Computed values

1. RbGdCuTe$_{3}$ (Cmcm): r²SCAN+rVV10 net moment 6.73 μB per formula unit
2. GeH$_{4}$ (I$\bar{4}$3m): r²SCAN+D4 total magnetic moment 0.00 μB per formula unit
3. Sr$_{2}$NiRh (R3m): r²SCAN (remark: the magnetic order is undecided) magnetic moment 0.00 μB per formula unit
4. YAgO2 (P63/mmc): r²SCAN total spin moment 0.00 μB/formula unit
5. K$_{2}$NiO$_{2}$ (I4/mmm): GGA-PBE (remark: other calculations of this phase find no net moment) net magnetic moment per formula unit 2.0 μB
6. Pb5Hf5O14 (P1): r²SCAN+U+rVV10 magnetic moment per formula unit 0.00 μB
7. Fe$_{2}$Co$_{2}$Al$_{7}$ (C2/m): GGA-PBEsol total spin moment per formula unit 1.99 μB
8. Be$_{2}$GeSiN$_{4}$ (Pc): HSE06 net magnetic moment per formula unit 0.00 μB
9. FePtCoNi (Pmmm): GGA-PBE total magnetic moment 5.65 μB/formula unit
10. LiNi$_{4}$ZnGe$_{2}$ (P4/mmm): r²SCAN magnetic moment 0.00 μB/formula unit
11. LiCoCrO$_{4}$ (Imma): r²SCAN+U total magnetic moment 0.00 μB per formula unit
12. BaRhP (P2$_{1}$3): r²SCAN magnetic moment 0.00 μB/formula unit
13. CoSc$_{2}$VN$_{4}$ (P$\bar{1}$): HSE06 (remark: the magnetic order is undecided) total spin moment per formula unit 0.00 μB
14. AuCrSe2 (R3m): r²SCAN+rVV10 (remark: other calculations of this phase find no net moment) total spin moment 3.0 μB per formula unit
15. V2MoSe6 (P42/mnm): LDA+U (remark: another spin order may be lower) total magnetic moment 2.66 μB per formula unit
16. Mn$_{2}$PtPd$_{3}$Ni$_{6}$ (Pmm2): LAK (remark: another spin order may be lower) total spin moment 13.80 μB per formula unit
17. Ba$_{3}$CoN$_{3}$ (P6$_{3}$/m): r²SCAN total magnetic moment per formula unit 0.00 μB
18. MnAl2VTeSe4 (Pm): r²SCAN total magnetic moment 0.00 μB per formula unit
19. V$_{3}$(PO$_{4}$)$_{2}$ (P4$_{3}$32): r²SCAN+U total spin moment 0.00 μB/formula unit
20. HgLi2GeO4 (No. 31): r²SCAN magnetic moment per formula unit 0.00 μB
21. Ta3Ni3SiB2 (P-62m): r²SCAN net magnetic moment 0.00 μB/formula unit
22. Sr$_{2}$SbBr (R$\bar{3}$m): r²SCAN+rVV10 total magnetic moment 0.00 μB per formula unit
23. BiCuF6 (C2/m): r²SCAN net moment 0.00 μB per formula unit
24. Mn$_{2}$NiIr$_{9}$ (P4/mmm): r²SCAN magnetic moment 0.00 μB per formula unit